{"compound": "CdRhF₆", "space_group": "R3̄", "method": "PBEsol", "volume of the unit cell (hexagonal axes) [Å³]": 331.2, "number of formula units Z": 3}
{"compound": "Hf₃Zr₂N₅", "space_group": "C2/m", "method": "PBE", "volume of the unit cell [Å³]": 237.0, "number of formula units Z": 2}
{"compound": "cubic CsI", "method": "LDA", "volume of the unit cell [Å³]": 85.78, "number of atoms in the cell": 2, "volume per atom [Å³]": 42.89}
{"compound": "SrSc2NbO6", "space_group": "R32", "method": "r2SCAN+SOC", "volume of the unit cell (hexagonal axes) [Å³]": 382.3, "number of atoms in the cell": 30}
{"compound": "cubic perovskite TlNiF3", "space_group": "Pm-3m", "method": "r2SCAN", "volume of the unit cell [Å³]": 67.80, "number of atoms in the cell": 5, "volume per atom [Å³]": 13.56}
{"compound": "Ni₂Cu₃Al₃", "space_group": "P6̄2m", "method": "PBEsol", "volume of the unit cell [Å³]": 98.00, "number of atoms in the cell": 8}
{"compound": "Ta₂Si", "space_group": "I4/mcm", "method": "PBEsol", "volume of the unit cell (Z = 4) [Å³]": 189.8}
{"compound": "Sr3Al2SnGe", "space_group": "Imm2", "method": "PBEsol", "volume of the unit cell (14 atoms) [Å³]": 409.1}
{"compound": "ScFePH", "space_group": "P4/nmm", "method": "r2SCAN", "volume of the unit cell [Å³]": 96.48, "number of formula units Z": 2}
{"compound": "U₂O₂Se", "space_group": "P3̄m1", "method": "r2SCAN", "volume of the unit cell [Å³]": 94.20, "number of atoms in the cell": 5}
{"compound": "Co₄Ag", "space_group": "R3̄m", "method": "r2SCAN", "volume of the unit cell (hexagonal axes) [Å³]": 183.0, "number of atoms in the cell": 15}
{"compound": "SbNb₂AsO₁₀", "space_group": "Pm", "method": "r2SCAN", "volume of the unit cell (14 atoms) [Å³]": 181.4}
{"compound": "KIrS₂", "space_group": "P3̄m1", "method": "AM05", "volume of the unit cell [Å³]": 80.16, "number of atoms in the cell": 4}
{"compound": "Ag", "space_group": "Fm3̄m", "method": "r2SCAN", "volume of the unit cell (4 atoms) [Å³]": 69.20, "volume per atom [Å³]": 17.30}
{"compound": "GeI₃", "space_group": "R3̄", "method": "rev-vdW-DF2", "volume of the unit cell (hexagonal axes) [Å³]": 1017, "number of atoms in the cell": 24}
{"compound": "SrZnO₂", "space_group": "Pnma", "method": "PBE", "volume of the unit cell [Å³]": 227.2, "number of formula units Z": 4}
{"compound": "Ge₂MgS₂Te", "space_group": "P3m1", "method": "r2SCAN", "volume of the unit cell (Z = 1) [Å³]": 139.0, "volume per atom [Å³]": 23.17}
{"compound": "La2Ge2Se", "space_group": "R-3m", "method": "r2SCAN+rVV10", "volume of the unit cell (hexagonal axes, Z = 3) [Å³]": 385.5}
{"compound": "Zr₃Pt₄P₄", "space_group": "I4̄2m", "method": "HISS", "volume of the unit cell (22 atoms) [Å³]": 419.3}
{"compound": "SrPd₂SnSi", "space_group": "P4/nmm", "method": "r2SCAN", "volume of the unit cell (Z = 2) [Å³]": 206.4}
{"compound": "V₂CN", "space_group": "P4/mmm", "method": "r2SCAN", "volume of the unit cell [Å³]": 35.11, "number of atoms in the cell": 4}
{"compound": "InGaAlAs₃", "space_group": "P6₃mc", "method": "PET-OMat-S (machine-learned potential)", "volume of the unit cell [Å³]": 307.1, "number of atoms in the cell": 12, "volume per atom [Å³]": 25.59}
{"compound": "LaMg2MnGaP4", "space_group": "Cm", "method": "r2SCAN+rVV10", "volume of the unit cell [Å³]": 3015, "number of atoms in the cell": 144}
{"compound": "Li₃AsSe₄", "space_group": "I4̄2m", "method": "r2SCANh", "volume of the unit cell [Å³]": 380.3, "number of formula units Z": 2}